Simulation summary

r2SCAN meta-GGA gives Ce6PuO12 (space group R-3) a magnetic moment of 8.00 μB per formula unit.
r²SCAN+rVV10 predicts that Mg$_{2}$SnSiAs$_{4}$ (space group I-4) has a net moment per formula unit of 0.00 μB.
r²SCAN+rVV10 gives NaCa$_{2}$ScO$_{4}$ (space group Cmmm) a magnetic moment of 0.00 μB/formula unit.
r2SCAN meta-GGA predicts that Mn$_{3}$Pd$_{4}$In (space group I4/mmm) (remark: not the ground state) has a total spin moment per formula unit of 13.57 μB.
r2SCAN meta-GGA gives sodium cobalt oxide (NaCoO$_{2}$) (space group Pmmn) (remark: doubtful; another spin order may be lower) a total moment μ$_{tot}$ of 0.75 μB per formula unit.
r2SCAN meta-GGA predicts that ScTh3P2O3N (space group Imm2) has a total magnetic moment per formula unit of 0.00 μB.
r2SCAN meta-GGA gives BaSeO4 (space group I41/a) a total spin moment per formula unit of 0.00 μB.
r²SCAN+rVV10 predicts that La$_{3}$Au$_{4}$Si$_{4}$ (space group Immm) has a net moment per formula unit of 0.00 μB.
r²SCAN+rVV10 predicts that BaAg$_{2}$VSe$_{3}$S (space group P1) has a total magnetic moment of 1.05 μB per formula unit.
r²SCAN+rVV10 gives KSb2Se4 (space group P-1) a net moment per formula unit of 0.00 μB.
PBE+U predicts that Eu$_{3}$VB$_{7}$ (space group Cmcm) (remark: another spin order may be lower) has a magnetic moment of 20.91 μB per formula unit.
GGA-PBE predicts that Sn(TeO$_{3}$)$_{2}$ (space group P-3) has a magnetic moment of 0.00 μB per formula unit.
r²SCAN+rVV10 predicts that BaAuBi (space group P-6m2) has a total magnetic moment of 0.00 μB/formula unit.
r²SCAN+rVV10 predicts that Cs$_{2}$SiSb$_{2}$ (space group Pccn) has a magnetic moment of 0.00 μB/formula unit.
GGA-PBEsol gives Ta$_{2}$CrC$_{3}$ (space group Immm) (remark: another spin order may be lower) a net magnetic moment of 2.03 μB/formula unit.
r2SCAN meta-GGA gives W$_{2}$RuSi$_{3}$ (space group Pma2) a magnetic moment of 0.00 μB per formula unit.
HSE06 hybrid DFT predicts that Mg$_{3}$IrO$_{6}$ (space group Ia-3) has a total spin moment per formula unit of 0.00 μB.
r2SCAN meta-GGA gives praseodymium oxyselenide (Pr$_{2}$O$_{2}$Se) (space group Amm2) (remark: 4f moments left out) a total spin moment per formula unit of 0.00 μB.
r²SCAN+rVV10 gives Ca$_{2}$ZrTe$_{4}$ (space group Cmmm) a net magnetic moment of 0.00 μB/formula unit.
HSEsol predicts that Rb$_{2}$Sn$_{4}$TeCl$_{8}$ (space group I4/m) has a total magnetic moment per formula unit of 0.00 μB.
GGA-PBE predicts that Na$_{2}$HfSe$_{3}$ (space group C2/m) has a net magnetic moment of 0.00 μB/formula unit.
HSE06 hybrid DFT gives Pb8Ti7ReO24 (space group Pm-3m) a total spin moment of 0.00 μB/formula unit.
r²SCAN+D4 predicts that LaAcMo$_{2}$N$_{6}$ (space group R3) has a total spin moment of 0.00 μB/formula unit.
r2SCAN meta-GGA predicts that Sm$_{2}$PdO$_{4}$ (space group I4/mmm) (remark: 4f moments left out) has a total magnetic moment of 0.00 μB/formula unit.
GGA-PBE predicts that Fe$_{3}$Pt$_{6}$Ni$_{2}$Ag (space group C2/m) (remark: another spin order may be lower) has a magnetic moment of 13.49 μB per formula unit.
DFT-LDA gives β-chromium(II) diphosphate (remark: not the ground state) a magnetic moment of 8.00 μB/formula unit.
r²SCAN+rVV10 gives BaThBr$_{6}$ (space group Pmma) a total spin moment of 0.00 μB per formula unit.
HSE06 hybrid DFT predicts that defect chalcopyrite zinc aluminum telluride has a total spin moment of 0.00 μB/formula unit.
r²SCAN+rVV10 predicts that ZrRhCoTe6 (space group P-31m) has a total moment μ$_{tot}$ of 0.00 μB per formula unit.
r²SCAN+U+rVV10 predicts that Co$_{6}$O$_{7}$ (space group C2/m) has a magnetic moment of 0.00 μB per formula unit.
GGA-PBEsol gives copper selenate (CuSeO$_{4}$) (space group Cmcm) (remark: other calculations of this phase find no net moment) a total spin moment of 1.00 μB/formula unit.
r2SCAN meta-GGA predicts that La$_{2}$Te$_{3}$O$_{12}$ (space group C2/c) has a net magnetic moment of 0.00 μB per formula unit.